{"formula": "monoclinic RbCuCl₃", "sg": "No. 15", "xc": "r²SCAN", "total magnetic moment [μB per formula unit]": 0.00}
{"formula": "trigonal Ba₂GaFe₃O₈", "sg": "No. 143", "xc": "r²SCAN", "remark": "not the ground state", "total magnetic moment [μB per formula unit]": 15.00}